SbICl2 [P2_1/m, No. 11] was studied in rev-vdW-DF2, where its total spin moment equals 0.00 μB/formula unit.

Within DFT-LDA, Zr15MnSi16 [C2] is found to have a magnetic moment per formula unit of 2.96 μB.

Within r²SCAN, ZnSbO3 [R3] is found to have a magnetic moment of 0.00 μB/formula unit.

HfSc2N [P6_3/mmc, No. 194] was studied in r²SCAN, where its total spin moment equals 0.00 μB/formula unit.

Within PBE0, BaSrFeTaO6 [F-43m] (remark: not the ground state) is found to have a total spin moment per formula unit of 5.0 μB.

BaUTe4 [C2/m] was studied in r2SCAN+rVV10, where its net moment per formula unit equals 2.25 μB.

Np2CrTl2S6 [C2/m, No. 12] was studied in r2SCAN+rVV10, where its total magnetic moment equals 10.00 μB/formula unit.

Within r²SCAN, Mn2CoS4 [C2/m, No. 12] (remark: not the ground state; doubtful: the cell isn't fully relaxed) is found to have a total spin moment of 9.00 μB per formula unit.

CdYTlTe3 [Cmcm, No. 63] was studied in r²SCAN, where its total magnetic moment per formula unit equals 0.00 μB.

ZnTeO4 [P2/c, No. 13] was studied in r²SCAN, where its magnetic moment equals 0.00 μB/formula unit.

Within r2SCAN+rVV10, Bi2MgCa [P4/nmm, No. 129] is found to have a net moment per formula unit of 0.00 μB.

Within r²SCAN, Ni4Fe [I4/m, No. 87] is found to have a net magnetic moment of 5.82 μB/formula unit.

Within r²SCAN, La2Pd15Ag2 [R-3m] is found to have a net magnetic moment of 0.00 μB/formula unit.

CdCu2GeTe4 [Pmn2_1, No. 31] was studied in r2SCAN+rVV10, where its magnetic moment equals 0.00 μB per formula unit.

Sb2As2OSe2S3 [P-1, No. 2] was studied in r2SCAN+D4, where its total magnetic moment equals 0.00 μB per formula unit.

Within GGA-PBE, LiB6C [Amm2, No. 38] is found to have a total spin moment of 0.00 μB per formula unit.